Computed values

[PBE] hexagonal LiBeSb (P6₃/mmc): volume of the unit cell (6 atoms) = 117.7 Å³
[BEEF-vdW] Mo3Sb7 (Im-3m): volume of the unit cell = 915.2 Å³, number of formula units Z = 4
[PET-OMat-S (machine-learned potential)] Ag2Cu4Pd3Sn3 (P3m1): volume of the unit cell (Z = 1) = 195.9 Å³, volume per atom = 16.32 Å³
[MACE-MPA-0 (machine-learned potential)] MnSnCl6 (P312) (remark: not the ground state): volume of the unit cell = 198.6 Å³, number of atoms in the cell = 8
[SevenNet-0 (machine-learned potential)] hexagonal HfZr₅N₆ (P-62m): volume of the unit cell = 160.4 Å³, number of atoms in the cell = 12, volume per atom = 13.37 Å³
[r²SCAN+U] trigonal K₃ZnNi₂F₉ (P-3m1): volume of the unit cell (Z = 1) = 195.4 Å³, volume per atom = 13.03 Å³
[MACE-MPA-0 (machine-learned potential)] Mn6SiGeC2 (P4/mmm): volume of the unit cell = 110.9 Å³, number of formula units Z = 1
[r2SCAN] orthorhombic ZnPb₃S₃Se (Pmmm): volume of the unit cell = 199.6 Å³, number of formula units Z = 1
[PBE] RhCu2Al (P4/mmm): volume of the unit cell = 52.06 Å³, number of atoms in the cell = 4
[vdW-DF-C09] tetragonal AuInSn (P4/nmm): volume of the unit cell (Z = 2) = 139.1 Å³
[r²SCAN+rVV10] monoclinic C₅H₇ClNO₄PZn (P2₁/c): volume of the unit cell = 853.6 Å³, number of formula units Z = 4, volume per atom = 10.67 Å³
[PET-OMat-S+D3(BJ) (machine-learned potential)] rhombohedral MgZnSe₂ (R3m): volume of the unit cell (hexagonal axes) = 291.1 Å³, number of formula units Z = 3
[PBEsol] Fe4SnC2Se (P-6m2): volume of the unit cell (Z = 1) = 91.01 Å³
[r2SCAN] orthorhombic Ni₃CuGe (Cmcm): volume of the unit cell (20 atoms) = 223.0 Å³
[r²SCAN+rVV10] BaLaPdSe3 (Cmcm): volume of the unit cell = 662.9 Å³, number of formula units Z = 4
[HSE06] rhombohedral YNiCuZn (R3m): volume of the unit cell (hexagonal axes, 12 atoms) = 205.6 Å³